DFT results

Crystal & Symmetry & Theory & Remark & Result \\
\hline
ThPd2Cs2Te4 & C2/m & r²SCAN+rVV10 & - & ħω_p 1.62 eV; √⟨v_F²⟩ 3.05 ×10⁵ m/s; λ × ρ0 59.7 ×10⁻¹⁶ Ω m²; lowest free-carrier plasma energy 0.39 eV; maximum plasma energy ħω_p 2.60 eV; ρ × λ (best axis) 23.9 ×10⁻¹⁶ Ω m² \\
SrNi2Cu3 & P6/mmm & PET-OMat-S (machine-learned potential) & - & frequency of the lowest Γ-point optical mode (negative values denote imaginary frequencies) 95.42 cm⁻¹ \\
AlVO4 (aluminium orthovanadate) & C2/m & r2SCAN & - & Δa/a0 in percent at a ΔV/V0 of 1% 0.27; percent change in lattice parameter b per 1% change in volume 0.19; % change in c per 1% change in cell volume 0.53 \\
germanium (110) (Fd-3m)/Ga2AsP (100) (P-4m2) [zincblende (110)] & - & r²SCAN+rVV10 with HSE06 band edges & not checked against measurements & valence-band edge of the film above that of the substrate 0.82 eV; conduction-band edge of the film above that of the substrate -0.27 eV \\